{"formula": "Pt₂Sc₂La₂O", "sg": "No. 139", "xc": "r2SCAN", "interband contribution to ε_2 at 3 eV": 8.5, "interband contribution to ε_2 at 5 eV": 7.8}
{"formula": "GaPd₃Sr₂Ge₄", "sg": "No. 115", "xc": "r2SCAN", "interband contribution to ε_2 at 0.5 eV": 79, "interband contribution to ε_2 at 0.75 eV": 47, "interband contribution to ε_2 at 1 eV": 27, "interband contribution to ε_2 at 1.25 eV": 22, "interband contribution to ε_2 at 1.5 eV": 18, "interband contribution to ε_2 at 2 eV": 14}
{"formula": "Sc₄CaSe₅", "sg": "No. 12", "xc": "r2SCAN", "interband contribution to ε_2 at 3 eV": 1.3, "interband contribution to ε_2 at 5 eV": 8.1}
{"formula": "Sn₂Sb", "sg": "No. 139", "xc": "r2SCAN+rVV10", "interband contribution to ε_2 at 3 eV": 9.4, "interband contribution to ε_2 at 5 eV": 2.4}
{"formula": "Sr3Pd7Si2", "sg": "R-3m", "xc": "r2SCAN", "interband contribution to ε_2 at 3 eV": 8.6, "interband contribution to ε_2 at 5 eV": 4.8}
{"formula": "CuPdRh", "sg": "No. 129", "xc": "r2SCAN", "interband contribution to ε_2 at 3 eV": 11, "interband contribution to ε_2 at 5 eV": 5.3}
{"formula": "Pt₆Pd₅Zr", "sg": "No. 71", "xc": "r2SCAN", "interband contribution to ε_2 at 0.5 eV": 137, "interband contribution to ε_2 at 0.75 eV": 86, "interband contribution to ε_2 at 1 eV": 59, "interband contribution to ε_2 at 1.25 eV": 45, "interband contribution to ε_2 at 1.5 eV": 33, "interband contribution to ε_2 at 2 eV": 22}
{"formula": "AgLa₄", "sg": "No. 139", "xc": "r2SCAN", "interband contribution to ε_2 at 0.5 eV": 45, "interband contribution to ε_2 at 0.75 eV": 38, "interband contribution to ε_2 at 1 eV": 39, "interband contribution to ε_2 at 1.25 eV": 41, "interband contribution to ε_2 at 1.5 eV": 34, "interband contribution to ε_2 at 2 eV": 21}
{"formula": "Au₈PdY₂", "sg": "No. 71", "xc": "r2SCAN", "interband contribution to ε_2 at 3 eV": 9.7, "interband contribution to ε_2 at 5 eV": 7.0}
{"formula": "YPtSn", "sg": "P-62m", "xc": "r2SCAN", "interband contribution to ε_2 at 0.5 eV": 7.6, "interband contribution to ε_2 at 0.75 eV": 7.2, "interband contribution to ε_2 at 1 eV": 16, "interband contribution to ε_2 at 1.25 eV": 25, "interband contribution to ε_2 at 1.5 eV": 28, "interband contribution to ε_2 at 2 eV": 19}
{"formula": "In6Bi", "sg": "R-3", "xc": "r2SCAN", "interband contribution to ε_2 at 3 eV": 6.4, "interband contribution to ε_2 at 5 eV": 1.6}
{"formula": "Pd₂TiSc", "sg": "No. 225", "xc": "r2SCAN", "interband contribution to ε_2 at 0.5 eV": 108, "interband contribution to ε_2 at 0.75 eV": 38, "interband contribution to ε_2 at 1 eV": 28, "interband contribution to ε_2 at 1.25 eV": 22, "interband contribution to ε_2 at 1.5 eV": 14, "interband contribution to ε_2 at 2 eV": 4.9}
{"formula": "IrVSi", "sg": "No. 187", "xc": "r2SCAN", "interband contribution to ε_2 at 3 eV": 20, "interband contribution to ε_2 at 5 eV": 13}
{"formula": "Ni₂ScB₂", "sg": "No. 15", "xc": "r2SCAN", "interband contribution to ε_2 at 3 eV": 13, "interband contribution to ε_2 at 5 eV": 7.5}
{"formula": "Mo₈W₂Sc", "sg": "No. 12", "xc": "r2SCAN", "interband contribution to ε_2 at 0.5 eV": 97, "interband contribution to ε_2 at 0.75 eV": 56, "interband contribution to ε_2 at 1 eV": 46, "interband contribution to ε_2 at 1.25 eV": 44, "interband contribution to ε_2 at 1.5 eV": 38, "interband contribution to ε_2 at 2 eV": 30}
{"formula": "TaHfN", "sg": "No. 156", "xc": "r2SCAN", "interband contribution to ε_2 at 3 eV": 13, "interband contribution to ε_2 at 5 eV": 7.9}
{"formula": "Co₆ScGe₄Si₂", "sg": "No. 191", "xc": "r2SCAN", "interband contribution to ε_2 at 0.5 eV": 56, "interband contribution to ε_2 at 0.75 eV": 34, "interband contribution to ε_2 at 1 eV": 27, "interband contribution to ε_2 at 1.25 eV": 31, "interband contribution to ε_2 at 1.5 eV": 25, "interband contribution to ε_2 at 2 eV": 9.4}
{"formula": "Pd₃Sr₅", "sg": "No. 140", "xc": "r2SCAN", "interband contribution to ε_2 at 0.5 eV": 55, "interband contribution to ε_2 at 0.75 eV": 33, "interband contribution to ε_2 at 1 eV": 24, "interband contribution to ε_2 at 1.25 eV": 18, "interband contribution to ε_2 at 1.5 eV": 17, "interband contribution to ε_2 at 2 eV": 11}
{"formula": "Zn₃NiY", "sg": "No. 11", "xc": "r2SCAN", "interband contribution to ε_2 at 3 eV": 7.8, "interband contribution to ε_2 at 5 eV": 6.7}
{"formula": "Rh₆MgAs₄", "sg": "No. 187", "xc": "r2SCAN", "interband contribution to ε_2 at 3 eV": 15, "interband contribution to ε_2 at 5 eV": 9.5}
{"formula": "Sr3Rh4As4", "sg": "I-43m", "xc": "r2SCAN", "interband contribution to ε_2 at 0.5 eV": 48, "interband contribution to ε_2 at 0.75 eV": 24, "interband contribution to ε_2 at 1 eV": 21, "interband contribution to ε_2 at 1.25 eV": 18, "interband contribution to ε_2 at 1.5 eV": 22, "interband contribution to ε_2 at 2 eV": 14}
{"formula": "CdBi2", "sg": "C2/m", "xc": "r2SCAN+rVV10", "interband contribution to ε_2 at 0.5 eV": 138, "interband contribution to ε_2 at 0.75 eV": 84, "interband contribution to ε_2 at 1 eV": 62, "interband contribution to ε_2 at 1.25 eV": 51, "interband contribution to ε_2 at 1.5 eV": 38, "interband contribution to ε_2 at 2 eV": 23}
{"formula": "In₄Rh₂LaBa", "sg": "No. 38", "xc": "r2SCAN", "interband contribution to ε_2 at 0.5 eV": 36, "interband contribution to ε_2 at 0.75 eV": 30, "interband contribution to ε_2 at 1 eV": 26, "interband contribution to ε_2 at 1.25 eV": 22, "interband contribution to ε_2 at 1.5 eV": 18, "interband contribution to ε_2 at 2 eV": 19}
{"formula": "Zn₂Ag₄Zr₃", "sg": "No. 66", "xc": "r2SCAN", "interband contribution to ε_2 at 0.5 eV": 27, "interband contribution to ε_2 at 0.75 eV": 32, "interband contribution to ε_2 at 1 eV": 38, "interband contribution to ε_2 at 1.25 eV": 42, "interband contribution to ε_2 at 1.5 eV": 48, "interband contribution to ε_2 at 2 eV": 33}
{"formula": "Ag₃Ba₄", "sg": "No. 166", "xc": "r2SCAN", "interband contribution to ε_2 at 0.5 eV": 67, "interband contribution to ε_2 at 0.75 eV": 29, "interband contribution to ε_2 at 1 eV": 21, "interband contribution to ε_2 at 1.25 eV": 11, "interband contribution to ε_2 at 1.5 eV": 7.3, "interband contribution to ε_2 at 2 eV": 3.0}
{"formula": "Sr4AuBi2", "sg": "R-3m", "xc": "r2SCAN+rVV10", "interband contribution to ε_2 at 3 eV": 14, "interband contribution to ε_2 at 5 eV": 4.4}
{"formula": "InNi₅As", "sg": "No. 123", "xc": "r2SCAN", "interband contribution to ε_2 at 3 eV": 9.7, "interband contribution to ε_2 at 5 eV": 5.8}
{"formula": "Sn₇Hf₁₀", "sg": "No. 162", "xc": "r2SCAN", "interband contribution to ε_2 at 0.5 eV": 66, "interband contribution to ε_2 at 0.75 eV": 30, "interband contribution to ε_2 at 1 eV": 26, "interband contribution to ε_2 at 1.25 eV": 24, "interband contribution to ε_2 at 1.5 eV": 21, "interband contribution to ε_2 at 2 eV": 18}
{"formula": "Y2NiIrB2N2", "sg": "P-4m2", "xc": "r2SCAN", "interband contribution to ε_2 at 0.5 eV": 10, "interband contribution to ε_2 at 0.75 eV": 5.0, "interband contribution to ε_2 at 1 eV": 25, "interband contribution to ε_2 at 1.25 eV": 16, "interband contribution to ε_2 at 1.5 eV": 11, "interband contribution to ε_2 at 2 eV": 8.3}
{"formula": "Ca2AgSb2", "sg": "C2/m", "xc": "r2SCAN+rVV10", "interband contribution to ε_2 at 3 eV": 12, "interband contribution to ε_2 at 5 eV": 6.6}
{"formula": "W₄Nb₄Ta", "sg": "No. 139", "xc": "r2SCAN", "interband contribution to ε_2 at 3 eV": 21, "interband contribution to ε_2 at 5 eV": 24}
{"formula": "Zr₄ON₃", "sg": "No. 65", "xc": "r2SCAN", "interband contribution to ε_2 at 0.5 eV": 78, "interband contribution to ε_2 at 0.75 eV": 51, "interband contribution to ε_2 at 1 eV": 47, "interband contribution to ε_2 at 1.25 eV": 34, "interband contribution to ε_2 at 1.5 eV": 23, "interband contribution to ε_2 at 2 eV": 9.6}